DFT results

RaEuTa2O7 in Immm; r²SCAN; net spin moment 0.0 Bohr magnetons per atom
Hf2Ti6N8Te in Cmmm, no. 65; r²SCAN; net spin moment 0.0 Bohr magnetons per atom
Ba2Cu6P3 in P-62m, no. 189; r2SCAN+rVV10; net spin moment 0.0 Bohr magnetons per atom
Cs4Tl2O in R-3m, no. 166; r²SCAN; net spin moment 0.1 Bohr magnetons per atom
Fe4Pt5 in I4/mmm, no. 139; HSE06; net spin moment 1.8 Bohr magnetons per atom
TlPt(PO4)2 in R-3; r²SCAN; net spin moment 0.1 Bohr magnetons per atom
Fe2SBr2 in Cmc2_1, no. 36; r2SCAN+rVV10; net spin moment 0.0 Bohr magnetons per atom
CoNi9Zn2 in P4/mmm, no. 123; r²SCAN; net spin moment 0.6 Bohr magnetons per atom
orthorhombic perovskite BaCeO3 in Pnma, no. 62; HSE06; net spin moment 0.0 Bohr magnetons per atom
henmilite (Ca2Cu[B(OH)4]2(OH)4) in P-1; r2SCAN+U; net spin moment 0.0 Bohr magnetons per atom
MgFeSiO4 in Pnma; r2SCAN+U; net spin moment 0.0 Bohr magnetons per atom
TiMnPd2 in I4/mmm; r²SCAN; net spin moment 0.0 Bohr magnetons per atom
Pb2CoWO6 in C2/m; r2SCAN+U; net spin moment 0.0 Bohr magnetons per atom
VMn2PdP2 in Pmc2_1, no. 26; r²SCAN (remark: the magnetic order is undecided); net spin moment 0.0 Bohr magnetons per atom
RbSrUBr6 in P-31c, no. 163; r2SCAN+U; net spin moment 0.3 Bohr magnetons per atom
Zn4As2Se in I-42d, no. 122; r2SCAN+rVV10; net spin moment 0.0 Bohr magnetons per atom
CrAg3Te4 in P-43m, no. 215, on the lattice of CrAg3Se4; TASK; net spin moment 0.2 Bohr magnetons per atom
TiVMoSnS8 in P2/m, no. 10; PBEsol; net spin moment 0.1 Bohr magnetons per atom
MgInMnCl6 in P312, no. 149; r²SCAN; net spin moment 0.5 Bohr magnetons per atom
rosiaite-type NiSb2O6, at 1.5 GPa; r²SCAN; net spin moment 0.2 Bohr magnetons per atom
Be2IrZnO6 in R-3, no. 148; PBEsol; net spin moment 0.1 Bohr magnetons per atom
BaGd2Cl8 in C2/m, no. 12; r2SCAN+rVV10; net spin moment 1.3 Bohr magnetons per atom
La2Co4Ge3Sb in P4mm; r²SCAN; net spin moment 0.0 Bohr magnetons per atom
CrZrNb10Te16 in Pm; r²SCAN (remark: the magnetic order is undecided); net spin moment 0.0 Bohr magnetons per atom